Ge3S5Se (Cm)
functional: r2SCAN+rVV10
calculated band gap: 0.49 eV